{"formula": "γ′-Co3Ti", "case": "biaxial ε_∥ = -3%, (110) plane", "xc": "PBEsol", "net spin moment [Bohr magnetons per atom]": 0.12}
{"formula": "La3BC3", "sg": "#63", "xc": "r²SCAN", "11 component of the elastic stiffness tensor in Voigt notation [GPa]": 163, "12 component of the elastic stiffness tensor in Voigt notation [GPa]": 55.9, "13 component of the elastic stiffness tensor in Voigt notation [GPa]": 44.5, "22 component of the elastic stiffness tensor in Voigt notation [GPa]": 149, "23 component of the elastic stiffness tensor in Voigt notation [GPa]": 92.8, "33 component of the elastic stiffness tensor in Voigt notation [GPa]": 155}
{"formula": "In3PdIrHf3", "sg": "#174", "case": "biaxial ε_∥ = -2%, (11-20) plane", "xc": "r²SCAN", "density of electronic states g(E) within roughly 0.2 eV on either side of the Fermi level [states/eV per atom]": 0.385, "mean biaxial stress (tension positive) [GPa]": -4.319}
{"formula": "Ag3FrO2", "sg": "#164", "xc": "r2SCAN+rVV10", "electron band mass [m0]": 1.10}
{"formula": "Al2SiS", "sg": "#122", "xc": "r²SCAN", "EFG tensor eigenvalue V_zz for S [×10²¹ V/m²]": 1.13, "η of the EFG at S": 0.00, "magnitude of e²qQ/h at the S site [MHz]": 1.90, "highest S NQR frequency [MHz]": 0.948}
{"formula": "amorphous GeAsSe (atomic ratio Ge:As:Se = 25:10:65)", "xc": "r2SCAN+rVV10", "remark": "a learned potential made the glass", "average Born effective charge of As [e]": 1.57, "average Born effective charge of Ge [e]": 2.36, "average Born effective charge of Se [e]": -1.16}
{"formula": "MgGeO3", "sg": "P21/m", "case": "sheet, 2 layers", "xc": "r2SCAN+rVV10", "E_vac − E_VBM [eV]": 8.32}
{"formula": "Pt4Pd4Bi", "sg": "I4/mmm", "case": "neutral Pd vacancy, 27-atom cell", "xc": "r²SCAN", "mean outward relaxation of the nearest neighbours around the defect [Å]": -0.047, "largest host-atom relaxation distance [Å]": 0.120}
{"formula": "Zn5CuY", "sg": "#123", "xc": "PET-OMat-S (machine-learned potential)", "softest optical mode frequency at q = 0 (negative if unstable) [1/cm]": 27.29}
{"formula": "Zn4ScSr3", "sg": "#123", "xc": "r²SCAN", "formation energy [eV/atom]": -0.18}
{"formula": "dinickel germanide", "sg": "#194", "xc": "r²SCAN", "width of the hyperbolic frequency range [eV]": 0.15, "⟨ε_2^inter⟩ (800–2500 nm)": 21}
{"formula": "K2Mg(H2P2O7)2·2H2O", "sg": "P-1", "case": "holes", "xc": "r2SCAN with spin–orbit coupling", "remark": "The holes are so heavy that they may hop rather than move in bands, which the calculation assumes", "thermopower at 600 K for a doping level of 1e+18 cm⁻³ [μV/K]": 809, "thermopower at 600 K for a doping level of 1e+19 cm⁻³ [μV/K]": 611, "thermopower at 600 K for a doping level of 1e+20 cm⁻³ [μV/K]": 412, "thermopower at 600 K for a doping level of 1e+21 cm⁻³ [μV/K]": 210}
{"formula": "ordered YSBr0.5Cl0.5", "sg": "#25", "xc": "r2SCAN+rVV10 shifted to the HSE06 gap", "RI (long-wavelength limit)": 2.09, "clamped-ion dielectric permittivity ε(∞)": 4.37, "n(589 nm)": 2.17, "long-wavelength birefringence": 0.131, "birefringence Δn at 589 nm": 0.168, "Abbe number V_d": 19}
{"formula": "GaKPo2", "sg": "#140", "xc": "r2SCAN+rVV10", "per-atom electron population of the occupied K(3p) states": 6.0, "mean energy of the filled potassium 3p states measured from the valence band edge [eV]": -14.27, "per-atom electron population of the occupied Ga(4s) states": 1.2, "mean energy of the filled gallium 4s states measured from the valence band edge [eV]": -5.98, "per-atom electron population of the occupied Ga(4p) states": 1.8, "mean energy of the filled gallium 4p states measured from the valence band edge [eV]": -4.01}
{"formula": "ordered Mg0.4Cd0.6Se", "sg": "#119", "case": "biaxial ε_∥ = +0.5%, (001) plane", "xc": "PET-OMat-S+D3(BJ) (machine-learned potential)", "E(ε) − E(0) [meV atom⁻¹]": 0.167, "mean biaxial stress (tension positive) [GPa]": 0.193}
{"formula": "In6Ag4Ca", "sg": "#121", "xc": "r²SCAN", "mean atomic volume [A^3/atom]": 24.1}
{"formula": "silver tetrachloroaurate", "sg": "#15", "case": "biaxial ε_∥ = +2%, (001) plane", "xc": "r2SCAN+D3(BJ)", "remark": "without LO-TO splitting", "highest phonon wavenumber at q = 0 (without LO–TO splitting) [1/cm]": 347}
{"formula": "NaMgScCl6", "sg": "P-31c", "xc": "r2SCAN+rVV10 shifted to the HSE06 gap", "energy at which direct absorption first reaches 1 per micrometre [eV]": 5.58, "computed absorption edge offset above E_g [eV]": 0.04, "energy at which direct absorption first reaches 10 per micrometre [eV]": 5.67, "direct-transition absorption coefficient α(589 nm) [per μm]": 0.00, "ideal solar cell efficiency for a 0.5 μm thick absorber with direct absorption only [%]": 0.0}
{"formula": "Zn2Co3Y", "sg": "#191", "xc": "r2SCAN with spin–orbit coupling", "orbital magnetic moment of cobalt with spins along c [Bohr magnetons]": 0.081, "Co orbital moment for magnetization along the a axis [Bohr magnetons]": 0.073}
{"formula": "C24H16Cl4Hg2N6", "sg": "P-1", "xc": "r2SCAN+rVV10", "average QTAIM charge of Hg [e]": 0.94, "average QTAIM charge of C [e]": 0.27, "average QTAIM charge of N [e]": -1.28, "average QTAIM charge of H [e]": 0.09, "average QTAIM charge of Cl [e]": -0.55}
{"formula": "CoMn3P4O16", "sg": "#6", "xc": "HSE06", "computed smallest direct gap [eV]": 2.30}
{"formula": "Cs2Ca2AsBi", "sg": "#99", "xc": "PBEsol", "formation energy [eV/atom]": -0.81}
{"formula": "C20H30F6FeP", "sg": "#12", "xc": "r2SCAN+rVV10 shifted to the HSE06 gap", "RI (long-wavelength limit)": 1.62, "clamped-ion dielectric permittivity ε(∞)": 2.62, "n(589 nm)": 1.64, "long-wavelength birefringence": 0.073, "birefringence Δn at 589 nm": 0.091, "Abbe number V_d": 37}
{"formula": "lithium metatantalate", "sg": "#62", "case": "Li on the Ta site (Li_Ta)", "xc": "r2SCAN with HSE06 band edges", "remark": "further charges may be stable", "E(0/1-) - E_VBM [eV]": 1.36, "E_CBM - E(0/1-) [eV]": 2.88, "E(1-/4-) - E_VBM [eV]": 1.61, "E_CBM - E(1-/4-) [eV]": 2.63}
{"formula": "B1 magnesium monoxide", "case": "O monovacancy (V_O)", "xc": "HSE06", "remark": "shallow levels aren't counted", "highest stable q [e]": 2, "lowest stable charge state [e]": 0}
{"formula": "LuSc3Zn2In2", "sg": "I4mm", "xc": "PET-OMAD-S (machine-learned potential)", "compression modulus [GPa]": 72}
{"formula": "I41md TaAs(001) on I41/amd BaCu2O2(001)", "xc": "r2SCAN+rVV10", "minimum distance across the interface d_min [Å]": 1.82, "interface dipole Δ [eV]": 3.11}
{"formula": "CsAsO3", "sg": "#14", "xc": "r²SCAN", "E_hull [meV atom⁻¹]": 0.0, "atomization energy per atom [eV/atom]": 4.09, "ρ [g cm⁻³]": 4.15}
{"formula": "Ga3Ag2", "sg": "#15", "xc": "r²SCAN", "optical reflectivity R at 450 nm [%]": 74, "optical reflectivity R at 550 nm [%]": 74, "optical reflectivity R at 633 nm [%]": 76, "optical reflectivity R at 650 nm [%]": 76}
{"formula": "BiPd6Sb2", "sg": "#189", "xc": "r²SCAN", "ρλ along the worst axis [×10⁻¹⁶ Ω m²]": 13.7}
{"formula": "Pb2O(SeO4)", "sg": "C2/m", "xc": "r2SCAN shifted to the HSE06 gap", "index of refraction at 46° to the a-axis for a wavelength of 589 nm": 2.04, "refractive index along the b axis at 589 nm": 2.06, "refractive index at 21° from [001] at a wavelength of 589 nm": 2.12}
{"formula": "Na6CdBr2Cl6", "sg": "Fm-3m", "xc": "r2SCAN+rVV10", "d_NN(Cd–Cl) [Å]": 2.65, "d_NN(Na–Br) [Å]": 2.83}